According to r2SCAN, monoclinic Fe9Ir3B4 (Pm) has an atomic volume of 10.6 Å³ per atom.
At the r2SCAN+SOC level, Ni3Ir (C2/m) shows a total spin magnetisation (μ₀M_spin) of 0.68 T.
According to r2SCAN, rhombohedral CuZnSe2 (R3m) has an EFG tensor eigenvalue Vzz for Cu of -2.67 ×10²¹ V/m², an asymmetry parameter of the electric field gradient at Cu of 0.00, an absolute value of eQV_zz/h at the copper nucleus of 14.2 MHz, a highest ν_NQR(Cu) of 7.10 MHz, an EFG tensor eigenvalue Vzz for Zn of 0.59 ×10²¹ V/m² and an asymmetry parameter of the electric field gradient at Zn of 0.00.
At the r2SCAN+rVV10 level, the GaS/ZrS3 vdW heterojunction shows an areal binding energy of 14.73 meV/Å^2, a van der Waals gap of 3.402 angstrom and an interface dipole (ID) of -0.007 eV.
At the r2SCAN level, orthorhombic La2Pt5Si (Imm2) shows a bulk modulus B of 125 GPa.
According to r2SCAN+U, monoclinic K2Ni(CO3)(PO4) (P2_1/m) has an energy above the convex hull of 62 meV/atom and a ρ_calc of 2.79 g/cc.
At the r2SCAN+rVV10 level, rhombohedral RbNpSe2 (R-3m) shows a nearest-neighbour Np–Se distance of 2.97 angstrom and a nearest-neighbour Rb–Se distance of 3.43 angstrom.
According to r2SCAN, tetragonal Ba5Ag2Ga (I4/mcm) has an interstitial electron count per f.u. of 0.05.
According to r2SCAN, IrPdZnGa (P4mm) has a resistivity–mean free path product along the worst axis of 18.9 ×10⁻¹⁶ Ω m².
At the r2SCAN+U level, rhombohedral BaPuBr6 (R-3) shows a VBM-referenced center of mass of the occupied Br 4p partial DOS of -1.13 eV.
According to r2SCAN, the (0 0 1) surface of orthorhombic Pd2As (Cmc2_1) (outermost layer Pd, subsurface As) has a vacuum work function of 4.75 eV.
According to r2SCAN+SOC, holes in CsAuF6 (R-3) (remark: The holes are so heavy that they may hop rather than move in bands, which the calculation assumes) has an absolute Seebeck coefficient S(T = 300 K) at doping level N = 1e+18 cm⁻³ of 770 μV/K, an absolute Seebeck coefficient S(T = 300 K) at doping level N = 1e+19 cm⁻³ of 572 μV/K, an absolute Seebeck coefficient S(T = 300 K) at doping level N = 1e+20 cm⁻³ of 375 μV/K and an absolute Seebeck coefficient S(T = 300 K) at doping level N = 1e+21 cm⁻³ of 186 μV/K.
According to HSE06, monoclinic Cs2SrCrI6 (C2/m) has a max. abs. magnetic moment per Cr atom (within atomic spheres) of 3.74 μ_B.
At the r2SCAN level, tetragonal Ba3In2O5F2 (I4/mmm) shows an elastic modulus c11 of 163 GPa, an elastic modulus c12 of 88.4 GPa, an elastic modulus c13 of 64.4 GPa, an elastic modulus c33 of 130 GPa, an elastic modulus c44 of 30.9 GPa and an elastic modulus c66 of 60.3 GPa.
According to r2SCAN+rVV10, monoclinic C19H10ClNO4 (Cc) has an energy offset between the first and second valence bands of 0.04 eV.
According to r2SCAN shifted to the HSE06 gap, monoclinic KPu(PO4)2 (C2/m) has a theoretical absorption onset relative to the band gap of 0.11 eV, a photon energy hν at the 10 per micron onset of direct absorption of 2.93 eV, a direct absorption coefficient at 589 nm of 0.00 per μm and an ideal solar conversion efficiency of a 0.5 micron thick PV cell without phonon-assisted absorption of 16.7 %.
According to r2SCAN+D3(BJ)-ATM, orthorhombic MgScInAl (Pmmm) has a N(E) within ~0.2 eV of EF of 0.302 states/eV per atom, a mean magnitude of the group velocity on the Fermi surface of 7.637 10⁵ m/s, an intraband plasma frequency ωp (isotropic average) of 5.051 eV and a direction-averaged ρλ of 16.21 10⁻¹⁶ Ω m².
According to r2SCAN, monoclinic CdSnZn2Te4 (C2/m) (biaxially strained by +3% in the (010) plane, cell otherwise fixed) (remark: without LO-TO splitting) has a highest phonon wavenumber at q = 0 (without LO–TO splitting) of 134 1/cm.
At the r2SCAN level, rhombohedral Na3PbF6 (R3) shows a formation energy of -2.66 eV/atom.
At the r2SCAN level, rhombohedral CaHf(BO3)2 (R-3) shows an energy above the convex hull of 0.0 meV/atom, an atomization energy per atom of 6.98 eV/atom, a ρ_calc of 4.97 g/cc and a ΔEf with SOC of -3.196 eV/atom.
At the r2SCAN+U level, monoclinic CuZn2TeO6 (P2_1/c) shows a Cu 3d orbital occupancy per atom of 9.2, a VBM-referenced center of mass of the occupied Cu 3d partial DOS of -3.38 eV, a Zn 3d orbital occupancy per atom of 9.9, a VBM-referenced center of mass of the occupied Zn 3d partial DOS of -4.35 eV, a Te 5s orbital occupancy per atom of 0.7 and a VBM-referenced center of mass of the occupied Te 5s partial DOS of -9.89 eV.
According to LDA, trigonal TaWS3Se (P3m1) has an atomic volume of 18.4 Å³ per atom.
At the r2SCAN level, the (0001) surface of hexagonal UPdSb (P6_3/mmc) (outermost layer a half layer of U, subsurface PdSb) shows a vacuum work function of 2.66 eV.
At the r2SCAN level, rhombohedral Co2Ni2Ga (R-3m) shows a cobalt 3d density of states at the Fermi energy per eV per cobalt atom of 0.58, a nickel 3d density of states at the Fermi energy per eV per nickel atom of 0.60, a gallium 4s density of states at the Fermi energy per eV per gallium atom of 0.024 and a gallium 4p density of states at the Fermi energy per eV per gallium atom of 0.20.